CrRhNi2 (F222)
functional: mBEEF
density of states within about 0.4 eV of the Fermi level: 0.999 states/eV per atom
spin polarisation near the Fermi level: -16.59 %
largest spin moment on one atom: 2.947 μB

Y3Pd4 (R-3, #148)
functional: DFT (r2SCAN)
width of hyperbolic range: 0.00 eV
mean interband ε2 from 800 to 2500 nm: 42

cubic PbTe(100) covered by cubic ScAuSn(100)
functional: r2SCAN+rVV10
work of separation: 1.32 J/m²
shortest distance across: 2.94 Å
interface dipole: 0.365 eV

BaCaGa4O8 (Imm2), holes
functional: HSE06+SOC
highest power factor over relaxation time (300 K): 10 ×10¹⁰ W/(m K² s)
highest power factor over relaxation time (600 K): 17 ×10¹⁰ W/(m K² s)
highest power factor over relaxation time (900 K): 19 ×10¹⁰ W/(m K² s)